Simulation summary

[HSE06 hybrid DFT] EuAgTeF (P4/nmm, tetragonal), lattice parameters set to EuAgSeF values: calculated band gap Eg = 2.09 eV
[r2SCAN+SOC] orthorhombic ZnSb (Pbca), holes (remark: The undoped crystal's own electrons and holes change the coefficient by 10 μV/K or more up to 10¹⁹ per cm³ at 600 K and up to 10¹⁹ at 900 K, and the second set's often at heavier doping and lower temperature too. Those values, of which some even have their sign reversed, hang on the gap, and on giving electrons and holes the same relaxation time. r2SCAN usually makes a gap too narrow. HSE06 gives these bands a gap of 0.57 eV): S at carrier concentration 1e+18 cm⁻³ and T = 600 K = 80 μV K⁻¹, S at carrier concentration 1e+19 cm⁻³ and T = 600 K = 252 μV K⁻¹, S at carrier concentration 1e+20 cm⁻³ and T = 600 K = 106 μV K⁻¹
[HSE06 hybrid DFT] rutile TiO2 (P42/mnm), O vacancy (remark: further charges may be stable): emission FWHM at 300 K for hole capture in charge state +1 = 0.62 eV
[HSE06+D3] Se (P3221) (remark: without LO-TO splitting): top zone-centre optical mode = 290 cm-1 [expt.: Se (trigonal, P3121): highest zone-centre phonon = 29.5 meV (A1 mode, Raman)]
[r2SCAN meta-GGA] CsMgH₃ (R-3m, rhombohedral): rms vibrational amplitude of cesium along a single axis at T = 298 K = 0.128 Å, rms vibrational amplitude of magnesium along a single axis at T = 298 K = 0.110 Å, rms vibrational amplitude of hydrogen along a single axis at T = 298 K = 0.169 Å
[N12] Cd₃Mg₃S₂Se₄ (P3m1, trigonal): calculated direct band gap = 1.401 eV
[r2SCAN+D4] Sc₂Al₂Te₅ (P6₃/mmc, hexagonal): V/N = 29.8 Å3/atom
[r2SCAN+U shifted to the HSE06 gap] 15R-barium manganese trioxide: refractive index perpendicular to the c axis at 589 nm = 2.25, nc(589 nm) = 2.46
[r2SCAN+U] Ca₂NiWO₆ (C2/m, monoclinic): energy above the hull (EAH) = 21 meV atom⁻¹, theoretical density = 6.01 g/cm3
[r2SCAN meta-GGA] YZrNO₂ (I2₁2₁2₁, orthorhombic), at 8 GPa: calculated band gap Eg = 2.76 eV
[HSE06 hybrid DFT] Ag₃UI₂Cl₆ (C2/m, monoclinic): magnitude of the largest U magnetic moment within atomic spheres = 1.08 Bohr magnetons
[r2SCAN meta-GGA] Ir₂FeSi (P4/mmm, tetragonal): E_f = -0.41 eV atom⁻¹
[r2SCAN+rVV10] Ag₂HgSiTe₄ (I-42m, tetragonal), for T = 300 K: lattice thermal conductivity along the a axis = 0.47 W/(m K), lattice contribution to the b-axis thermal conductivity = 0.47 W/(m K), lattice thermal conductivity κl in the c direction = 0.39 W/(m K)
[r2SCAN meta-GGA] CsPt(SO4)2 (P-1), at 300 K: lattice contribution to the b-axis thermal conductivity = 0.61 W/(m K), lattice thermal conductivity κl in the c direction = 0.95 W/(m K)
[vdW-DF-cx] Cs₂LiInCl₆ (Fm-3m, cubic): Poisson's ratio from the Hill-averaged bulk and shear moduli = 0.240, isotropic aggregate VP = 3.586 km/s, transverse acoustic velocity vT in polycrystalline form = 2.096 km/s, θD from elastic constants = 230.2 K
[r2SCAN meta-GGA] VW (P4/nmm): electron occupation of the 3d subshell per vanadium atom = 3.9, DOS-weighted average of E − EF over occupied V 3d states = -1.38 eV, electron occupation of the 5d subshell per tungsten atom = 5.0, DOS-weighted average of E − EF over occupied W 5d states = -2.41 eV
[r2SCAN+U and HSE06] CuFeV4O12 (C2) (remark: signs depend on the cell's orientation): piezoelectric coefficient d34 = -4.0 pC/N, piezoelectric coefficient d36 = -0.8 pC/N
[r2SCAN+rVV10] P-3m1 TiSe2(0001) on Fm-3m AgCl(110) (remark: this method failed a lab check: work of separation): W_sep = 0.386 J m⁻²
[r2SCAN+U] V₄SiO₆ (Pnma, orthorhombic): largest atomic magnetic moment = 2.05 Bohr magnetons, magnetic polarization J = 0.00 T, ferromagnetic stabilization energy relative to the lowest competing magnetic order = -476 meV per magnetic atom
[r2SCAN+rVV10] ordered In₀.₅Al₀.₅Sb (P-4m2, tetragonal): shear modulus μ = 26.8 GPa, elastic modulus = 68.5 GPa, Poisson's coefficient ν = 0.28, theoretical density = 5.04 g/cm3, incompressibility K = 51.6 GPa, universal anisotropic index = 0.52
[r2SCAN+rVV10 and r2SCAN] Ca3GeSe4 (Pmm2) (remark: signs depend on the cell's orientation): piezoelectric coefficient d15 = 32.7 pC/N, piezoelectric coefficient d24 = 14.2 pC/N, piezoelectric coefficient d31 = -3.2 pC/N, piezoelectric coefficient d32 = 1.6 pC/N, piezoelectric coefficient d33 = 5.5 pC/N
[r2SCAN with HSE06 band edges] LaMg₂NbN₄ (Pmn2₁, orthorhombic), Co substitutional on Mg: charge-state transition level (2+/+) referenced to the VBM = 0.67 eV, charge-state transition level (2+/+) under the CBM = 2.83 eV, charge-state transition level (+/0) referenced to the VBM = 1.27 eV, charge-state transition level (+/0) under the CBM = 2.23 eV, charge-state transition level (0/−) referenced to the VBM = 2.63 eV, charge-state transition level (0/−) under the CBM = 0.87 eV
[r2SCAN meta-GGA] La₅AuSi₂ (I4/mcm, tetragonal): C11 = 93.5 GPa, C12 = 41.6 GPa, C13 = 38.3 GPa, C33 = 53.2 GPa, C44 = 14.1 GPa, C66 = 14.8 GPa
[r2SCAN meta-GGA] BaRhZn₂Ge (P4/mmm, tetragonal): main component Vzz of the EFG tensor at Zn = -12.9 ×10²¹ V/m², η of the EFG at Zn = 0.24, unsigned quadrupole coupling constant (QCC) of Zn = 38.1 MHz, highest ν_NQR(Zn) = 11.3 MHz, main component Vzz of the EFG tensor at Ge = -20.9 ×10²¹ V/m², η of the EFG at Ge = 0.00
[PET-MAD-S 1.6 (machine-learned potential)] chalcopyrite copper aluminium ditelluride: E_f = -0.43 eV atom⁻¹
[r2SCAN+rVV10 shifted to the HSE06 gap] AlSCl₇ (trichlorosulfonium tetrachloroaluminate) (Pc, monoclinic): long-wavelength index of refraction = 1.84, ion-clamped dielectric constant = 3.38, n(589 nm) = 1.90, Δn(λ → ∞) = 0.103, birefringence value (Δn) at λ = 589 nm = 0.118, Abbe's number = 18
[r2SCAN meta-GGA] ScMnCoB2 (I-4m2): main component Vzz of the EFG tensor at B = 0.37 ×10²¹ V/m², η of the EFG at B = 0.33, unsigned quadrupole coupling constant (QCC) of B = 0.365 MHz, highest ν_NQR(B) = 0.186 MHz
[r2SCAN meta-GGA] VCrC (P3m1, trigonal): electron occupation of the 3d subshell per vanadium atom = 3.8, DOS-weighted average of E − EF over occupied V 3d states = -2.60 eV, electron occupation of the 3d subshell per chromium atom = 5.1, DOS-weighted average of E − EF over occupied Cr 3d states = -2.54 eV, electron occupation of the 2p subshell per carbon atom = 3.2, DOS-weighted average of E − EF over occupied C 2p states = -4.96 eV
[r2SCAN meta-GGA] KAgCl3 (R-3c), +1.6% biaxial strain in the (0001) plane: density of states within about 0.2 eV of the Fermi energy = 0.277 states/eV per atom, energy relative to the unstrained structure = 1.890 meV atom⁻¹, average in-plane stress (σxx + σyy)/2 (tensile > 0) = 0.805 GPa
[r2SCAN+rVV10] I4/mmm In(101) deposited on Fm-3m HgF₂(111) (remark: this method failed a lab check: work of separation): W_sep = 1.92 J m⁻²
[r2SCAN+rVV10] Fd-3m HfMo2(100) on Fm-3m MnS(100) (remark: this method failed a lab check: work of separation): W_sep = 3.02 J m⁻²
[r2SCAN+rVV10] RbAgCu2I4 (I222): conduction-band effective mass along a = 0.29 mₑ, electron effective mass along b = 0.53 mₑ, me* along c = 0.57 mₑ